C18H18Br2N2 (space group P21/c), point defect V_C
functional: DD-RSH-CAM
remark: further charges may be stable
transition level above valence band (0/-1): 3.83 eV
transition level below conduction band (0/-1): 1.92 eV
transition level above valence band (-1/-2): 4.92 eV
transition level below conduction band (-1/-2): 0.83 eV

BaSb2Se4 (space group P21/c), Sb on Se's site, site 4e at 0.4 0.08 0.4
functional: hybrid DFT (HSE06)
remark: further charges may be stable
transition level above valence band (+2/+1): 0.09 eV
transition level below conduction band (+2/+1): 1.55 eV
transition level above valence band (+1/-1): 0.61 eV
transition level below conduction band (+1/-1): 1.04 eV

Ca3Ga2N4 (space group C2/c), point defect V_Ca, Wyck. 4e, frac. coords [0, 0.1, 0.25]
functional: r2SCAN with HSE06 band edges
transition level above valence band (-1/-2): 0.41 eV
transition level below conduction band (-1/-2): 2.77 eV

non-crystalline Si0.3333O0.6667, point defect Fe_Si, mean across sites
functional: hybrid DFT (HSE06)
remark: this method failed its lab check; a learned potential made the glass; HSE06 spreads holes too much in silica
transition level above valence band (+1/0): 0.52 eV
transition level below conduction band (+1/0): 6.97 eV
transition level above valence band (0/-1): 2.42 eV
transition level below conduction band (0/-1): 5.07 eV
transition level above valence band (-1/-2): 6.96 eV
transition level below conduction band (-1/-2): 0.53 eV

La3AlO6 (space group Cmc21), point defect N_O, site at 0 0.45 0.69, multiplicity 4, Wyckoff letter a
functional: hybrid DFT (HSE06)
remark: further charges may be stable
transition level above valence band (+3/+2): 1.34 eV
transition level below conduction band (+3/+2): 4.46 eV
transition level above valence band (+2/+1): 1.69 eV
transition level below conduction band (+2/+1): 4.10 eV
transition level above valence band (+1/0): 1.83 eV
transition level below conduction band (+1/0): 3.97 eV

wurtzite ZnO (space group P63mc), F on O's site next to Sn on Zn's site
functional: hybrid DFT (HSE06)
transition level above valence band (+3/+1): 1.43 eV
transition level below conduction band (+3/+1): 1.11 eV

BaSr4Au2O8 (space group I4/mmm), point defect Ba_Au
functional: DD-RSH-CAM
transition level above valence band (0/-1): 2.18 eV
transition level below conduction band (0/-1): 2.22 eV

GaAl7O12 (space group R-3), Ga vacancy
functional: hybrid DFT (HSE06)
remark: further charges may be stable
transition level above valence band (+3/+2): 0.34 eV
transition level below conduction band (+3/+2): 7.11 eV
transition level above valence band (+2/+1): 0.81 eV
transition level below conduction band (+2/+1): 6.64 eV
transition level above valence band (+1/-1): 1.62 eV
transition level below conduction band (+1/-1): 5.83 eV

Al2SbAs (space group P-4m2), C on As's site
functional: r2SCAN+rVV10 with HSE06 band edges
transition level above valence band (0/-1): 0.05 eV
transition level below conduction band (0/-1): 1.28 eV

CuInGeSe4 (space group I-4), point defect V_Se
functional: DD-RSH-CAM
transition level above valence band (+2/0): 0.33 eV
transition level below conduction band (+2/0): 1.86 eV
transition level above valence band (0/-1): 1.87 eV
transition level below conduction band (0/-1): 0.32 eV
transition level above valence band (-1/-2): 1.95 eV
transition level below conduction band (-1/-2): 0.24 eV

BaGeSiS4 (space group P21/m), point defect Al_Si
functional: hybrid DFT (HSE06)
remark: further charges may be stable
transition level above valence band (+1/-1): 0.80 eV
transition level below conduction band (+1/-1): 2.60 eV

ZnP2S6 (space group C2/c), point defect H_i
functional: r2SCAN with HSE06 band edges
transition level above valence band (+1/-1): 1.36 eV
transition level below conduction band (+1/-1): 1.68 eV

GaN (gallium nitride), Ca_Ga-F_i pair
functional: hybrid DFT (HSE06)
remark: Ca_Ga–F_i(+1) can rearrange into a lower defect; Ca_Ga–F_i(0) can rearrange into a lower defect; Ca_Ga–F_i can rearrange into a lower defect
transition level above valence band (+1/0): 0.33 eV
transition level below conduction band (+1/0): 2.87 eV

alpha-Sr3(PO4)2 (space group R-3m), Y on Sr's site, site 3a at 0 0 0
functional: hybrid DFT (HSE06)
transition level above valence band (+1/-1): 6.16 eV
transition level below conduction band (+1/-1): 1.27 eV
transition level above valence band (-1/-3): 6.58 eV
transition level below conduction band (-1/-3): 0.86 eV

CuAu-type InGaAs2, point defect V_In, ordered alloy
functional: hybrid DFT (HSE06)
remark: v_In can rearrange into a lower defect
transition level above valence band (0/-1): 0.07 eV
transition level below conduction band (0/-1): 0.56 eV
transition level above valence band (-1/-2): 0.46 eV
transition level below conduction band (-1/-2): 0.17 eV

BaMo4O8(PO4)2 (space group I-42m), Mo vacancy
functional: hybrid DFT (HSE06)
transition level above valence band (-3/-4): 3.13 eV
transition level below conduction band (-3/-4): 0.08 eV

AgScP2S6 (space group P-31c), As on S's site
functional: r2SCAN+rVV10 with HSE06 band edges
transition level above valence band (+1/0): 0.60 eV
transition level below conduction band (+1/0): 2.36 eV
transition level above valence band (0/-1): 1.40 eV
transition level below conduction band (0/-1): 1.56 eV

m-hafnium oxide, point defect Cu_Hf
functional: r2SCAN with HSE06 band edges
remark: further charges may be stable
transition level above valence band (+2/+1): 0.51 eV
transition level below conduction band (+2/+1): 5.18 eV
transition level above valence band (+1/-1): 0.80 eV
transition level below conduction band (+1/-1): 4.89 eV

AgMg2InS4 (space group I-42m), point defect Co_Mg
functional: r2SCAN with HSE06 band edges
transition level above valence band (+1/0): 0.37 eV
transition level below conduction band (+1/0): 2.45 eV

olivine-type Mg2SiS4 (space group Pnma), point defect P_Si
functional: DD-RSH-CAM
transition level above valence band (+1/-1): 3.08 eV
transition level below conduction band (+1/-1): 1.71 eV
transition level above valence band (-1/-3): 4.18 eV
transition level below conduction band (-1/-3): 0.61 eV

AuAsO4 (space group C2/c), point defect W_As
functional: hybrid DFT (HSE06)
transition level above valence band (+1/0): 2.50 eV
transition level below conduction band (+1/0): 1.22 eV

Na2HfSi2O7 (space group P-1), point defect N_O, Wyckoff site 2i, x = 0.22, y = 0.61, z = 0.83
functional: r2SCAN with HSE06 band edges
remark: further charges may be stable
transition level above valence band (0/-1): 2.37 eV
transition level below conduction band (0/-1): 4.11 eV

AuOF (space group R-3), point defect H_i
functional: hybrid DFT (HSE06)
transition level above valence band (+1/0): 1.65 eV
transition level below conduction band (+1/0): 1.58 eV

α-beryllium iodide, point defect V_Be
functional: hybrid DFT (HSE06)
transition level above valence band (+1/0): 0.31 eV
transition level below conduction band (+1/0): 4.47 eV
transition level above valence band (0/-1): 1.31 eV
transition level below conduction band (0/-1): 3.47 eV
transition level above valence band (-1/-2): 2.30 eV
transition level below conduction band (-1/-2): 2.48 eV

LiInSe2 (space group Pna21), In vacancy
functional: hybrid DFT (HSE06)
transition level above valence band (-1/-3): 2.18 eV
transition level below conduction band (-1/-3): 0.48 eV

Sr2GeO4 (strontium orthogermanate) (space group Fddd), point defect N_O
functional: hybrid DFT (HSE06)
transition level above valence band (+1/0): 1.22 eV
transition level below conduction band (+1/0): 4.01 eV
transition level above valence band (0/-1): 2.95 eV
transition level below conduction band (0/-1): 2.28 eV

Ba2SrO3 (space group Immm), interstitial H
functional: DD-RSH-CAM
transition level above valence band (+1/-1): 3.87 eV
transition level below conduction band (+1/-1): 1.02 eV

ScAsS3 (space group Pnma), point defect H_i
functional: DD-RSH-CAM
transition level above valence band (+1/-1): 1.58 eV
transition level below conduction band (+1/-1): 0.23 eV

C8H4F3N (space group P21/c), point defect V_H, Wyck. 4e, frac. coords [0.1, 0.15, 0.89]
functional: hybrid DFT (HSE06)
transition level above valence band (+1/0): 2.49 eV
transition level below conduction band (+1/0): 2.28 eV
transition level above valence band (0/-1): 4.56 eV
transition level below conduction band (0/-1): 0.21 eV

Sr(SCN)2 (strontium thiocyanate) (space group C2/c), point defect N_S
functional: DD-RSH-CAM
transition level above valence band (+1/0): 1.57 eV
transition level below conduction band (+1/0): 4.96 eV
transition level above valence band (0/-1): 2.79 eV
transition level below conduction band (0/-1): 3.73 eV

alpha-calcium pentafluoroaluminate, point defect Ca_i
functional: hybrid DFT (HSE06)
remark: further charges may be stable
transition level above valence band (+2/+1): 8.02 eV
transition level below conduction band (+2/+1): 1.61 eV
transition level above valence band (+1/0): 9.06 eV
transition level below conduction band (+1/0): 0.57 eV

Na2PdO2 (space group Immm), point defect N_O
functional: r2SCAN with HSE06 band edges
transition level above valence band (+1/0): 0.55 eV
transition level below conduction band (+1/0): 2.56 eV
transition level above valence band (0/-1): 2.08 eV
transition level below conduction band (0/-1): 1.03 eV